DFT results

Crystal  Space group  Case  Theory  Remark  γ_surf [J/m²]
SrAl12O19  P63/mmc  (10-13) surface  r²SCAN+rVV10  may be polar  2.6
Sr3Ba2P3H  P63cm  (0001) surface plane  DFT (r2SCAN)  perhaps lowered by a distortion  0.6
sodium beryllate (Na2BeO2)  Ibam  (101) surface plane  DFT (r2SCAN)  -  0.8
ferruccite (NaBF4)  Cmcm  (001) surface, ending in F over NaBF2  DFT (r2SCAN)  -  0.2
InCdAsS  R3m  (11-20) surface plane, 10.6 Å film  DFT (LDA)  doubtful: it includes the strain energy of another functional's geometry  0.5
zircon gadolinium vanadate  -  (100) surface plane, O termination above GdVO2  DFT (r2SCAN)  -  0.6
PtHo3  Pnma  (100) surface plane, Ho termination above Pt  DFT (r2SCAN)  -  1.2
Sn6NiDy2  Cmmm  (010) surface plane, no spin  DFT (r2SCAN)  -  0.9
MgCu2SiTeSe3  Cm  (11-2) surface plane  DFT (r2SCAN)  -  0.4
In2ScY2  P4/mbm  (100) surface plane, 15.6 Å film  r²SCAN+D3(BJ)  -  1.6
Ni4Pt2Co  C2/m  (100) surface plane, 8.4 Å film  EAM (force field)  -  2.7
Cr8N  P42/mnm  (100) surface, 12.4 Å film  SevenNet-l3i5 (machine-learned potential)  -  3.1
AlAgCoTi  P4mm  (110) surface plane, 4.0 Å film  EAM (force field)  -  1.4
La3Co2Ga3  Cmcm  (010) surface  DFT (r2SCAN)  -  0.7
TlK2Br3  Immm  (010) surface plane, 16.3 Å film  PET-OMat-S (machine-learned potential)  -  0.1
Co3Ni  P63/mmc  (10-10) surface  DFT (r2SCAN)  -  2.4
FeTe2  Pa-3  (100) surface, ending in half a plane of Fe over Te  DFT (r2SCAN)  -  0.4
Ca16RuSi7O32  P1  (11-1) surface  DFT (r2SCAN)  -  1.1
ScSn  Cmcm  (101) surface  DFT (r2SCAN)  -  0.8
γ''-NbNi3  I4/mmm  (111) surface, no spin  DFT (r2SCAN)  -  2.7
YTaN2O  Pmc21  (010) surface, 10.9 Å film  HISS  doubtful: it includes the strain energy of another functional's geometry  1.2
NiYGeSi  Cmcm  (001) surface plane, 8.0 Å film  PET-OMat-S (machine-learned potential)  -  1.2
Ru5WSc4  P4/mmm  (110) surface plane, 8.9 Å film  PET-MAD-S 1.6 (machine-learned potential)  -  2.3
titanium oxysulfate (TiO(SO4))  C2/c  (111) surface plane  DFT (r2SCAN)  perhaps lowered by a distortion  0.7